triclinic CsVTeSe2 (space group P-1) by GGA-PBEsol -> E_f -0.71 eV atom⁻¹
trigonal InTiTe2 (space group P-3m1) by r²SCAN+rVV10 -> E_f -0.58 eV atom⁻¹